Task: estimate the DD-RSH-CAM result for an oxygen-for-fluorine substitution in cubic calcium fluoride.
Answer: (+1/+2) CTL above the VBM 3.51 eV, (+1/+2) CTL below the CBM 9.83 eV, (0/+1) CTL above the VBM 4.54 eV and (0/+1) CTL below the CBM 8.80 eV

Q: What does HSE06 give for a nitrogen-for-selenium substitution in triclinic LiGeSe2 (space group P-1) (atomic position 2i: 0.29, 0.78, 0.4) (remark: further charges may be stable)?
A: The (−1/0) CTL above the VBM is 0.55 eV and the (−1/0) CTL below the CBM is 1.52 eV.

Task: estimate the r²SCAN with HSE06 band edges result for the cadmium vacancy in Suzuki phase Na6CdCl8.
Answer: (−2/−1) CTL above the VBM 2.85 eV and (−2/−1) CTL below the CBM 2.74 eV

Task: estimate the PBE0 result for a silicon–hydrogen defect pair (Si_Sc–H_i) in cubic scandium oxide (space group Ia-3).
Answer: (0/+2) CTL above the VBM 4.11 eV and (−2/0) CTL above the VBM 5.84 eV

Q: What does r²SCAN with HSE06 band edges give for Nd on Bi's site in BaBiSbO6 (space group P-31c) (remark: 4f levels left out)?
A: The (−2/−1) CTL above the VBM is 2.37 eV and the (−2/−1) CTL below the CBM is 0.99 eV.

Task: estimate the r²SCAN+rVV10 with HSE06 band edges result for interstitial Co in zinc-blende InAs (space group F-43m) (remark: further charges may be stable).
Answer: (+1/+2) CTL above the VBM 0.04 eV and (+1/+2) CTL below the CBM 0.38 eV

Q: What does r²SCAN+rVV10 with HSE06 band edges give for antisite scandium on the germanium sublattice in cubic Sc2GeSe4 (space group Fd-3m)?
A: The (0/+1) CTL above the VBM is 1.23 eV and the (0/+1) CTL below the CBM is 0.02 eV.

Q: What does DD-RSH-CAM give for Cl on O's site in Ba3Al4O9 (space group P-1) (site 2i at 0.04 0.79 0.37) (remark: further charges may be stable)?
A: The (0/+1) CTL above the VBM is 6.51 eV, the (0/+1) CTL below the CBM is 0.96 eV, the (−1/0) CTL above the VBM is 6.71 eV and the (−1/0) CTL below the CBM is 0.75 eV.

Task: estimate the DD-RSH-CAM result for a carbon-for-nitrogen substitution in tetragonal MgAl2SiN4 (space group I-42m).
Answer: (−1/0) CTL above the VBM 3.05 eV and (−1/0) CTL below the CBM 2.45 eV

Q: What does HSE06 give for a sulfur-for-chlorine substitution in α-beryllium chloride (space group Ibam)?
A: The (0/+1) CTL above the VBM is 1.53 eV, the (0/+1) CTL below the CBM is 6.32 eV, the (−1/0) CTL above the VBM is 3.57 eV and the (−1/0) CTL below the CBM is 4.28 eV.

Task: estimate the r²SCAN with HSE06 band edges result for a tin-for-bismuth substitution in half-Heusler ZrCoBi.
Answer: (−1/0) CTL above the VBM 0.02 eV and (−1/0) CTL below the CBM 1.30 eV

Task: estimate the r²SCAN+rVV10 with HSE06 band edges result for a nitrogen-for-sulfur substitution in monoclinic Sr6SeS5 (space group C2/m) (Wyck. 4h, x/a = 0, y/b = 0.17, z/c = 0.5).
Answer: (−1/0) CTL above the VBM 1.70 eV and (−1/0) CTL below the CBM 1.65 eV

Task: estimate the HSE06 result for a tin-for-antimony substitution in monoclinic SbAsO4 (space group P2_1/m).
Answer: (0/+1) CTL above the VBM 1.46 eV, (0/+1) CTL below the CBM 3.24 eV, (−1/0) CTL above the VBM 1.93 eV and (−1/0) CTL below the CBM 2.78 eV

Task: estimate the r²SCAN with HSE06 band edges result for a hydrogen interstitial in beta-silicon triboride (remark: further charges may be stable).
Answer: (−1/+1) CTL above the VBM 1.67 eV and (−1/+1) CTL below the CBM 0.51 eV

Q: What does r²SCAN give for C on O's site next to Mo on In's site in bixbyite In2O3 (space group Ia-3) (remark: C_O–Mo_In(+6) has rearranged away from the named sites; C_O–Mo_In(+6) may not be converged; the host may rearrange around C_O–Mo_In(+6); a level of C_O–Mo_In may be missing)?
A: The (+3/+6) CTL above the VBM is 0.34 eV.

Task: estimate the HSE06 result for a fluorine-for-oxygen substitution in orthorhombic antimony trioxide (space group Pccn) (4c position, (x, y, z) = (0.25, 0.25, 0.52)).
Answer: (−1/+1) CTL above the VBM 2.59 eV and (−1/+1) CTL below the CBM 0.60 eV